Computed values

crystal; symmetry; system; theory; calculated band gap [eV]
1:2 ordered perovskite barium magnesium tantalum oxide; -; -; mBJ; 4.60
AcTeF; P63/mmc, no. 194; -; r2SCAN+rVV10; 1.71
Cs3MnF7; P4/mbm; -; HSE06 hybrid DFT; 4.03
NbSb3O8; P1, no. 1; -; HSE06 hybrid DFT; 3.25
Pb8HfZr4Ti3O24; I4mm, no. 107; -; r2SCANh; 3.40
magnesium zinc selenide MgZn2Se3; Cc, no. 9; -; HSE06 hybrid DFT; 2.79
ytterbium dichloride; Pbca, no. 61; -; HSE06 hybrid DFT; 3.53
lutetium bismuth oxide LuBiO4; P2/c, no. 13; -; r2SCAN meta-GGA; 0.97
BaPdCm2O5; P4/mbm, no. 127; -; HSE06 hybrid DFT; 3.67
Li2NiO2; P-3m1; -; HSE06 hybrid DFT; 5.19
Hf-Rh-Sn compound Hf2Rh3Sn; P-3m1, no. 164; -; r2SCAN meta-GGA; 0.00
C27H41NO8S; P1; -; r2SCAN+rVV10; 3.71
KLaSn2O6; P4/mmm; +2.4% uniaxial strain along [100], other dimensions held; HSE06@PBE; 2.86
Gd3Si2O8Br; Ima2, no. 46; -; HSE06 hybrid DFT; 5.66
Sr4PBiO; I4mm, no. 107; -; mBJ; 1.64
bismuth oxide Bi3O5; P-1, no. 2; -; HSE06 hybrid DFT; 2.19
lanthanum cobalt tin antimonide LaCo4Sn3Sb9; R3, no. 146; -; HSE06 hybrid DFT; 0.43
Ti-Cr compound Ti5Cr; P-1, no. 2; -; HSE06 hybrid DFT; 0.00
ruthenium tetraoxide; I-42m, no. 121; at 3 GPa; vdW-DF-C09; 1.77
Ti-Ni-Ir-Ga compound TiNiIrGa; I-4m2, no. 119; -; r2SCAN meta-GGA; 0.00
PtNi2Co3; P4/mmm; on the lattice of PtNi2Al3; BEEF-vdW; 0.00
Ca-Au-Al compound CaAu2Al; P63/mmc, no. 194; -; SOGGA; 0.00
Ca4GdO(BO3)3; Cm; -; HSE06+D3; 6.30
WMoSSe3; P2/m; -; HSE06+D3; 1.42